DFT results

Task: estimate the r2SCAN result for NbIr6Zn5 (Cmmm).
Answer: states at Fermi level with spin-orbit coupling 0.32 per eV per atom and cohesive energy with spin-orbit coupling 4.67 eV/atom

Task: estimate the r2SCAN result for SrLa₂HfO₆ (R3) (at 300 kelvin).
Answer: cubic forces at classical thermal displacements percent of harmonic 15, four phonon percent of heat carrying phonons scattering 4 and tunnelling percent of conductivity 7

Task: estimate the r2SCAN result for MnFeN2 (R3m).
Answer: unscreened plasma energy of free electrons 2.75 eV, lowest plasmon 20.34 eV, sunlight absorbed by an opaque piece 51 %, daylight through a 10 nm film 32 % and mean interband ε2 from 800 to 2500 nm 26

Task: estimate the optB88-vdW result for Pd₃Sn (Pmmn) (fixed Cu₃Sn cell).
Answer: density of states within about 0.2 eV of the Fermi level 0.328 states/eV per atom

Q: What does r2SCAN give for FeNi₂Cu (I4/mmm)?
A: The elastic constant (C11) is 261 GPa, the elastic constant (C12) is 144 GPa, the elastic constant (C13) is 178 GPa, the elastic constant (C33) is 248 GPa, the elastic constant (C44) is 134 GPa and the elastic constant (C66) is 126 GPa.

Q: What does HSE06 give for K₅AuO₂Se (P4/mmm)?
A: The calculated least direct gap is 2.71 eV, the calculated band gap with spin-orbit coupling is 2.45 eV and the calculated least direct gap with spin-orbit coupling is 2.65 eV.

Q: What does r²SCAN+rVV10 give for Au₂SeS (Cm) (at 300 kelvin)?
A: The frequency below which heat is carried in 100 nm grains (50%) is 51 cm-1 and the frequency below which heat is carried in 100 nm grains (90%) is 103 cm-1.

Task: estimate the r2SCAN result for the (010) Ti₂ZnGa₃ surface (Cmmm) (Ga-terminated, with Ti beneath).
Answer: surface energy 1.51 J/m²